Formula  Symmetry  Theory  Result
BaSrTi2OSe2F2  I4mm  r2SCAN  ωp 1.58 eV; √⟨v_F²⟩ 3.12 ×10⁵ m/s; λ × ρ0 65.4 ×10⁻¹⁶ Ω m²; ħω_p,min 0.14 eV; plasma frequency along the direction where it is highest 1.93 eV; figure of merit ρλ along the optimal transport axis 43.8 ×10⁻¹⁶ Ω m²
SrLaB12  P4/mmm  r2SCAN  ωp 4.02 eV; √⟨v_F²⟩ 9.03 ×10⁵ m/s; λ × ρ0 27.8 ×10⁻¹⁶ Ω m²; ħω_p,min 3.69 eV; plasma frequency along the direction where it is highest 4.17 eV; figure of merit ρλ along the optimal transport axis 25.8 ×10⁻¹⁶ Ω m²
Mo8P5  Pm  r2SCAN  ωp 2.92 eV; √⟨v_F²⟩ 2.92 ×10⁵ m/s; λ × ρ0 18.9 ×10⁻¹⁶ Ω m²; ħω_p,min 1.69 eV; plasma frequency along the direction where it is highest 4.41 eV; figure of merit ρλ along the optimal transport axis 9.01 ×10⁻¹⁶ Ω m²
PrGa6  P4/nbm  r2SCAN  ωp 4.10 eV; √⟨v_F²⟩ 9.90 ×10⁵ m/s; λ × ρ0 30.5 ×10⁻¹⁶ Ω m²; ħω_p,min 2.50 eV; plasma frequency along the direction where it is highest 4.70 eV; figure of merit ρλ along the optimal transport axis 23.9 ×10⁻¹⁶ Ω m²
CaCo2Ga2  P4/nmm  r2SCAN  ωp 3.15 eV; √⟨v_F²⟩ 3.53 ×10⁵ m/s; λ × ρ0 18.2 ×10⁻¹⁶ Ω m²; ħω_p,min 1.45 eV; plasma frequency along the direction where it is highest 3.71 eV; figure of merit ρλ along the optimal transport axis 13.0 ×10⁻¹⁶ Ω m²
YHf2N3  Immm  r2SCAN  ωp 7.19 eV; √⟨v_F²⟩ 10.1 ×10⁵ m/s; λ × ρ0 9.79 ×10⁻¹⁶ Ω m²; ħω_p,min 6.92 eV; plasma frequency along the direction where it is highest 7.40 eV; figure of merit ρλ along the optimal transport axis 9.33 ×10⁻¹⁶ Ω m²
Sc3Pd4Al4  Immm  r2SCAN  ωp 3.85 eV; √⟨v_F²⟩ 3.69 ×10⁵ m/s; λ × ρ0 14.0 ×10⁻¹⁶ Ω m²; ħω_p,min 3.14 eV; plasma frequency along the direction where it is highest 4.88 eV; figure of merit ρλ along the optimal transport axis 8.85 ×10⁻¹⁶ Ω m²
PdBiSb  P2_1/m  r2SCAN+rVV10  ωp 5.03 eV; √⟨v_F²⟩ 7.52 ×10⁵ m/s; λ × ρ0 15.6 ×10⁻¹⁶ Ω m²; ħω_p,min 4.50 eV; plasma frequency along the direction where it is highest 5.38 eV; figure of merit ρλ along the optimal transport axis 13.6 ×10⁻¹⁶ Ω m²
Y3Mn2Ni7  R-3m  r2SCAN  ωp 2.27 eV; √⟨v_F²⟩ 2.28 ×10⁵ m/s; λ × ρ0 24.5 ×10⁻¹⁶ Ω m²; ħω_p,min 2.11 eV; plasma frequency along the direction where it is highest 2.56 eV; figure of merit ρλ along the optimal transport axis 19.5 ×10⁻¹⁶ Ω m²
Zr2Fe2Co15  R-3m  r2SCAN  ωp 3.36 eV; √⟨v_F²⟩ 2.68 ×10⁵ m/s; λ × ρ0 16.3 ×10⁻¹⁶ Ω m²; ħω_p,min 3.24 eV; plasma frequency along the direction where it is highest 3.59 eV; figure of merit ρλ along the optimal transport axis 15.2 ×10⁻¹⁶ Ω m²
Y5Bi3S  P63/mcm  r2SCAN+rVV10  ωp 2.17 eV; √⟨v_F²⟩ 2.90 ×10⁵ m/s; λ × ρ0 32.9 ×10⁻¹⁶ Ω m²; ħω_p,min 1.72 eV; plasma frequency along the direction where it is highest 2.87 eV; figure of merit ρλ along the optimal transport axis 20.0 ×10⁻¹⁶ Ω m²
La5Bi4Te  Immm  r2SCAN+rVV10  ωp 2.62 eV; √⟨v_F²⟩ 5.71 ×10⁵ m/s; λ × ρ0 42.5 ×10⁻¹⁶ Ω m²; ħω_p,min 2.47 eV; plasma frequency along the direction where it is highest 2.73 eV; figure of merit ρλ along the optimal transport axis 39.4 ×10⁻¹⁶ Ω m²
Sr3Cu2In9  Immm  r2SCAN  ωp 4.15 eV; √⟨v_F²⟩ 7.07 ×10⁵ m/s; λ × ρ0 21.0 ×10⁻¹⁶ Ω m²; ħω_p,min 3.66 eV; plasma frequency along the direction where it is highest 4.50 eV; figure of merit ρλ along the optimal transport axis 18.0 ×10⁻¹⁶ Ω m²
ScPd4Ag3  I4/mmm  r2SCAN  ωp 3.87 eV; √⟨v_F²⟩ 5.03 ×10⁵ m/s; λ × ρ0 19.7 ×10⁻¹⁶ Ω m²; ħω_p,min 3.75 eV; plasma frequency along the direction where it is highest 4.11 eV; figure of merit ρλ along the optimal transport axis 17.9 ×10⁻¹⁶ Ω m²
Fe2RhPt3  Cmmm  r2SCAN  ωp 4.98 eV; √⟨v_F²⟩ 4.17 ×10⁵ m/s; λ × ρ0 10.5 ×10⁻¹⁶ Ω m²; ħω_p,min 4.16 eV; plasma frequency along the direction where it is highest 5.84 eV; figure of merit ρλ along the optimal transport axis 7.39 ×10⁻¹⁶ Ω m²
Pd12Ag5Au  C2/m  r2SCAN  ωp 4.95 eV; √⟨v_F²⟩ 4.08 ×10⁵ m/s; λ × ρ0 10.3 ×10⁻¹⁶ Ω m²; ħω_p,min 4.56 eV; plasma frequency along the direction where it is highest 5.34 eV; figure of merit ρλ along the optimal transport axis 8.23 ×10⁻¹⁶ Ω m²
Y4PdTeSe2  P2/m  r2SCAN+rVV10  ωp 2.94 eV; √⟨v_F²⟩ 3.89 ×10⁵ m/s; λ × ρ0 23.3 ×10⁻¹⁶ Ω m²; ħω_p,min 2.44 eV; plasma frequency along the direction where it is highest 3.35 eV; figure of merit ρλ along the optimal transport axis 18.1 ×10⁻¹⁶ Ω m²
MnSnS2  R-3m  r2SCAN  ωp 4.95 eV; √⟨v_F²⟩ 6.67 ×10⁵ m/s; λ × ρ0 15.1 ×10⁻¹⁶ Ω m²; ħω_p,min 3.75 eV; plasma frequency along the direction where it is highest 5.45 eV; figure of merit ρλ along the optimal transport axis 13.5 ×10⁻¹⁶ Ω m²
BaAc2Mn2O7  I4/mmm  r2SCAN+U  ωp 2.17 eV; √⟨v_F²⟩ 5.48 ×10⁵ m/s; λ × ρ0 60.5 ×10⁻¹⁶ Ω m²; ħω_p,min 0.22 eV; plasma frequency along the direction where it is highest 2.65 eV; figure of merit ρλ along the optimal transport axis 40.6 ×10⁻¹⁶ Ω m²
La3Mg3TlIn2  P-62m  r2SCAN  ωp 1.00 eV; √⟨v_F²⟩ 2.98 ×10⁵ m/s; λ × ρ0 159 ×10⁻¹⁶ Ω m²; ħω_p,min 0.73 eV; plasma frequency along the direction where it is highest 1.39 eV; figure of merit ρλ along the optimal transport axis 89.0 ×10⁻¹⁶ Ω m²
As3P  Pmm2  r2SCAN  ωp 2.33 eV; √⟨v_F²⟩ 8.05 ×10⁵ m/s; λ × ρ0 79.8 ×10⁻¹⁶ Ω m²; ħω_p,min 1.51 eV; plasma frequency along the direction where it is highest 3.38 eV; figure of merit ρλ along the optimal transport axis 43.1 ×10⁻¹⁶ Ω m²
Y3Pd8In  R3m  r2SCAN  ωp 2.99 eV; √⟨v_F²⟩ 3.13 ×10⁵ m/s; λ × ρ0 19.0 ×10⁻¹⁶ Ω m²; ħω_p,min 2.60 eV; plasma frequency along the direction where it is highest 3.17 eV; figure of merit ρλ along the optimal transport axis 17.1 ×10⁻¹⁶ Ω m²
Ba6AsPo2I3  C2/m  r2SCAN+rVV10  ωp 2.86 eV; √⟨v_F²⟩ 5.94 ×10⁵ m/s; λ × ρ0 36.5 ×10⁻¹⁶ Ω m²; ħω_p,min 2.74 eV; plasma frequency along the direction where it is highest 2.93 eV; figure of merit ρλ along the optimal transport axis 35.1 ×10⁻¹⁶ Ω m²
La4BiSe2S  Imma  r2SCAN+rVV10  ωp 2.71 eV; √⟨v_F²⟩ 4.07 ×10⁵ m/s; λ × ρ0 29.6 ×10⁻¹⁶ Ω m²; ħω_p,min 2.67 eV; plasma frequency along the direction where it is highest 2.75 eV; figure of merit ρλ along the optimal transport axis 29.1 ×10⁻¹⁶ Ω m²
Ti5Ge3  P6_3/mcm  r2SCAN  ωp 2.41 eV; √⟨v_F²⟩ 2.62 ×10⁵ m/s; λ × ρ0 23.3 ×10⁻¹⁶ Ω m²; ħω_p,min 2.12 eV; plasma frequency along the direction where it is highest 2.91 eV; figure of merit ρλ along the optimal transport axis 16.7 ×10⁻¹⁶ Ω m²
FeAuO  Cm  r2SCAN  ωp 3.35 eV; √⟨v_F²⟩ 3.45 ×10⁵ m/s; λ × ρ0 22.4 ×10⁻¹⁶ Ω m²; ħω_p,min 0.50 eV; plasma frequency along the direction where it is highest 4.36 eV; figure of merit ρλ along the optimal transport axis 12.9 ×10⁻¹⁶ Ω m²
CrRu6Ga5  Immm  r2SCAN  ωp 4.33 eV; √⟨v_F²⟩ 3.67 ×10⁵ m/s; λ × ρ0 11.0 ×10⁻¹⁶ Ω m²; ħω_p,min 3.69 eV; plasma frequency along the direction where it is highest 4.80 eV; figure of merit ρλ along the optimal transport axis 9.45 ×10⁻¹⁶ Ω m²
NiRhCuIn  F-43m  r2SCAN  ωp 4.90 eV; √⟨v_F²⟩ 7.54 ×10⁵ m/s; λ × ρ0 15.6 ×10⁻¹⁶ Ω m²
Ti4ZnSnN2  P-6m2  r2SCAN  ωp 3.25 eV; √⟨v_F²⟩ 3.15 ×10⁵ m/s; λ × ρ0 16.3 ×10⁻¹⁶ Ω m²; ħω_p,min 1.95 eV; plasma frequency along the direction where it is highest 3.74 eV; figure of merit ρλ along the optimal transport axis 12.8 ×10⁻¹⁶ Ω m²
LiNbOsAl  F-43m  r2SCAN  ωp 4.88 eV; √⟨v_F²⟩ 4.47 ×10⁵ m/s; λ × ρ0 9.49 ×10⁻¹⁶ Ω m²
Ti6NbBi  Amm2  r2SCAN  ωp 1.63 eV; √⟨v_F²⟩ 1.41 ×10⁵ m/s; λ × ρ0 28.6 ×10⁻¹⁶ Ω m²; ħω_p,min 0.85 eV; plasma frequency along the direction where it is highest 1.96 eV; figure of merit ρλ along the optimal transport axis 20.3 ×10⁻¹⁶ Ω m²
La3Cu2Sn7  Cmmm  r2SCAN  ωp 3.65 eV; √⟨v_F²⟩ 5.60 ×10⁵ m/s; λ × ρ0 23.1 ×10⁻¹⁶ Ω m²; ħω_p,min 2.74 eV; plasma frequency along the direction where it is highest 4.11 eV; figure of merit ρλ along the optimal transport axis 18.8 ×10⁻¹⁶ Ω m²